Computed values

SrCaAu2Ga2 (P-3m1, #164) by r²SCAN+D3(BJ)-ATM+SOC -> unit-cell volume (6 atoms) 135.9 Å³
ThPa2Fe (Cmcm, #63) by r2SCAN meta-GGA -> unit cell volume 369.0 Å³, number of formula units Z 4
TaMo4W (Amm2, #38) by r²SCAN+SOC -> volume of the unit cell (Z = 2) 192.1 Å³
SrSiO3 (strontium metasilicate) (P-1, #2) by r2SCAN meta-GGA -> unit cell volume 425.1 Å³, number of atoms in the cell 30
La2MgMnC (P4/mmm) by r2SCAN meta-GGA -> conventional cell volume (Z = 1) 118.5 Å³, volume per atom 23.70 Å³
Lu2CdS4 (Fd-3m, #227) by r2SCAN meta-GGA -> cell volume V (56 atoms) 1359 Å³
K2CeYO4 (P2/m) by r²SCAN+U -> conventional cell volume 136.1 Å³, number of formula units Z 1
SnSiO4 (Cmmm) by BLYP -> volume of the unit cell 125.9 Å³, number of atoms in the cell 12